Calculated properties

| Formula | Symmetry | Theory | Result |
|---|---|---|---|
| Sr5SSe4 | I4/mmm | r²SCAN | volume of the conventional unit cell 604.4 Å³; number of atoms in the cell 20 |
| Rb2Au2HfS4 | C222 | PET-OMat-S (machine-learned potential) | cell volume V (Z = 2) 499.9 Å³; volume per atom 27.77 Å³ |
| CsCo2O4 | I-4 | r2SCAN+U | volume of the conventional unit cell 273.0 Å³; number of formula units Z 2 |
| Ca4AsSeSCl | I-4m2 | PET-MAD-S 1.6 (machine-learned potential) | unit cell volume 404.7 Å³; number of formula units Z 2; volume per atom 25.30 Å³ |
| Si2Se | Cmcm | r²SCAN | volume of the unit cell 282.8 Å³; number of atoms in the cell 12; volume per atom 23.57 Å³ |
| Cs2SnTe3 | P-1 | HSE06 | cell volume V (12 atoms) 606.4 Å³ |
| Mo4InAlC2 | P-6m2 | optB88-vdW | unit cell volume 112.7 Å³; number of atoms in the cell 8 |
| Ta3Mg | Pm-3n | vdW-DF-C09 | cell volume V 143.6 Å³; number of formula units Z 2 |
| Ba2SnPbS4 | P21 | r²SCAN | conventional cell volume (16 atoms) 483.2 Å³ |
| hcp Ni | - | MEAM (force field) | unit cell volume (2 atoms) 21.87 Å³ |
| HfSn2GeO8 | Pm | r2SCAN+rVV10 | cell volume (12 atoms) 154.4 Å³ |
| Ru2RhNi2Co5 | R-3m | SevenNet-l3i5 (machine-learned potential) | cell volume V (hexagonal axes, Z = 3) 355.4 Å³; volume per atom 11.85 Å³ |
| BaCuIn3 | Pm-3m | AM05 | conventional cell volume 135.8 Å³; number of formula units Z 1; volume per atom 27.17 Å³ |
| TiAuAl | P-62m | PBEsol | unit cell volume (Z = 3) 146.6 Å³ |
| SnO2 | C2/c | rigid-ion Morse (force field) | volume of the conventional unit cell (24 atoms) 402.9 Å³; volume per atom 16.79 Å³ |
| K4Si23 | Pm-3n | HSE06+D3 | unit cell volume 1046 Å³; number of atoms in the cell 54; volume per atom 19.37 Å³ |